Computed values

* Nb₂Mn₂Ni₂AlGa (#115): RPA@r²SCAN energy of mixing from NbMnNiAl and NbMnNiGa in the F-43m structure 13.71 meV/atom